Calculated properties

Q: What does r2SCAN give for the Cl$_{i}$ defect in Zr$_7$N$_8$ in P$\bar{1}$?
A: The binding energy of an extra chlorine atom to the host lattice is -2.74 eV, the excess volume of the cell with one added Cl atom over the pristine cell is 13.7 Å^3 and the ΔM$_{tot}$ of the cell on adding one Cl atom is 0.00 Bohr magnetons.